Calculated properties

formula & symmetry & system & method & change in volume [%] \\
\hline
PtN$_{2}$O$_{2}$ & R-3m, no. 166 & at p = 3 GPa & HSE06+D3 & -8.332 \\